P6/mmm HfB2(10-11) on R-3c Ga2O3(0001) by r2SCAN+rVV10 → d_min (film–substrate) 2.04 angstrom, interface dipole potential step ΔV 0.188 eV
Fm-3m Pt(111) on C2/m NbAs2(001), fit 2 by r2SCAN+rVV10 → d_min (film–substrate) 2.52 angstrom, contact potential difference V_CPD 1.85 eV
Cmcm Pd₃S (001)/R-3m Bi₂GeTe₄ (0001) by r2SCAN+rVV10 → d_min (film–substrate) 2.58 angstrom
P6322 CaTa4O11(10-12) on Pna21 ZnGeN2(100) by r2SCAN+rVV10 → d_min (film–substrate) 1.81 angstrom
P4/mmm CoPt (001)/Pm-3m rubidium germanium iodide (100) by r2SCAN+rVV10 → d_min (film–substrate) 2.30 angstrom, interface dipole potential step ΔV -0.34 eV
Fm-3m iridium (111)/P-1 CaGe₂O₅ (010) by r2SCAN+rVV10 → d_min (film–substrate) 2.06 angstrom, interface dipole potential step ΔV 0.690 eV
Pnma antimony trisulfide (100)/P6₂22 chromium disilicide (10-10) by r2SCAN+rVV10 → d_min (film–substrate) 2.16 angstrom
Pmmn Cu₃Sn (100)/R-3c tellurium trioxide (0001), lattice match 2 by r2SCAN+rVV10 → d_min (film–substrate) 2.00 angstrom, interface dipole potential step ΔV -1.78 eV
Pmmn Cu₃Sn (001)/Cmc2₁ strontium bismuth tantalate (110) by r2SCAN+rVV10 → d_min (film–substrate) 1.93 angstrom, interface dipole potential step ΔV 0.354 eV
Pm-3m ZrRh₃ (110)/F-43m beryllium telluride (110) by r2SCAN+rVV10 → d_min (film–substrate) 2.13 angstrom, interface dipole potential step ΔV 0.00 eV
Fm-3m rhodium (111)/Pnma strontium metavanadate (001) by r2SCAN+rVV10 → d_min (film–substrate) 2.02 angstrom, interface dipole potential step ΔV 0.62 eV
Fd-3m LaMg₂ (110)/I-42d silver indium sulfide (101) by r2SCAN+rVV10 → d_min (film–substrate) 2.48 angstrom, interface dipole potential step ΔV -1.69 eV
P-43m Cu3NbSe4(100) on P4mm BaTiO3(100) by r2SCAN+rVV10 → d_min (film–substrate) 1.82 angstrom, interface dipole potential step ΔV 1.19 eV
Fm-3m aluminum (110)/Ia-3 gadolinium oxide (110) by r2SCAN+rVV10 → d_min (film–substrate) 1.81 angstrom, interface dipole potential step ΔV 2.81 eV
F-43m indium antimonide (100)/P-4m2 HgCdTe₂ (001) [zincblende (100)] by r2SCAN+rVV10 → closest approach of atoms across the junction 2.76 angstrom
Fm-3m germanium telluride (100)/P6₃mc indium nitride (11-20) by r2SCAN+rVV10 → d_min (film–substrate) 2.00 angstrom